Calculated properties

When monoclinic Sn2VS6 in No. 12 is calculated with DFT-PBE (remark: another spin order may be lower), the total magnetic moment is 1.06 μB per formula unit.
When trigonal PbCoRuO6 in No. 149 is calculated with r²SCAN-L, the net magnetic moment is 1.13 μB/formula unit.
We ran DFT (r2SCAN) on rhombohedral strontium metatantalate in No. 155 and found that its magnetic moment per formula unit is 0.00 μB.
When triclinic Lu2Te5O13 in No. 2 is calculated with r²SCAN+D4, the total spin moment is 0.00 μB/formula unit.
When tetragonal GaInS2 in No. 140 is calculated with DFT (r2SCAN), the total spin moment per formula unit is 0.00 μB.
We ran DFT (r2SCAN) on hexagonal Ca9Si5 in No. 176 and found that its magnetic moment is 0.00 μB/formula unit.
We ran DFT (r2SCAN) on cubic InPd2Sb in No. 225 and found that its magnetic moment per formula unit is 0.00 μB.
When B19 AuTi is calculated with DFT (LDA), the net moment is 0.45 μB/formula unit.
When triclinic Rh8CoSr7Te8O48 in No. 1 is calculated with hybrid DFT (HSE06) (remark: the magnetic order is undecided), the net moment per formula unit is 11.00 μB.
When CdAs in P21/c is calculated with r²SCAN+rVV10, the magnetic moment is 0.00 μB per formula unit.
When cubic MnTlCs2F6 in No. 225 is calculated with DFT-PBE, the total spin moment is 4.0 μB per formula unit.
When LiHCO3·H2O in P-1 is calculated with r²SCAN+rVV10, the magnetic moment is 0.00 μB per formula unit.
When tetragonal Cr2BaAs2 in No. 139 is calculated with DFT (LDA), the net magnetic moment is 0.00 μB per formula unit.
We ran DFT (r2SCAN) on tetragonal Ir4GeP in No. 123 and found that its net magnetic moment is 0.00 μB/formula unit.
When monoclinic Ir5Rh4Co2 in No. 12 is calculated with DFT (r2SCAN), the total spin moment is 0.00 μB per formula unit.
We ran r²SCAN+U on trigonal Nb2MnSr3O9 in No. 164 and found that its net moment per formula unit is 0.00 μB.
We ran HSEsol on CrTaAs2 in P-3m1 and found that its net moment per formula unit is 0.00 μB.
When orthorhombic IrVO4 in No. 65 is calculated with mBEEF, the magnetic moment is 0.84 μB per formula unit.
When orthorhombic PtRh in No. 59 is calculated with DFT (r2SCAN), the total spin moment is 0.23 μB per formula unit.
When KAgSe in P4/nmm is calculated with HSEsol, the total magnetic moment per formula unit is 0.00 μB.
We ran HSEsol on La2RuScO6 in P4/mmm (remark: doubtful; another spin order may be lower) and found that its magnetic moment is 1.0 μB per formula unit.
When orthorhombic VNbCrO6 in No. 33 is calculated with r²SCAN+U (remark: the magnetic order is undecided), the magnetic moment is 0.00 μB per formula unit.
We ran DFT-PBE on orthorhombic AgCo in No. 65 (remark: another spin order may be lower) and found that its magnetic moment per formula unit is 1.80 μB.
When orthorhombic Cd3Cs2Te4 in No. 72 is calculated with r²SCAN+rVV10, the magnetic moment is 0.00 μB/formula unit.